Simulation summary

Formula, Space group, Method, Unit cell volume (Z = 1) [Å³]
Ru2Co3Ag5, "P-6m2, no. 187", SevenNet-0 (machine-learned potential), 151.8